Simulation summary

| Formula | Space group | Method | Frequency of the lowest Γ-point optical mode (negative values denote imaginary frequencies) [cm-1] |
|---|---|---|---|
| HfAuIn | P4/nmm | PET-MAD-S 1.6 (machine-learned potential) | 42.58 |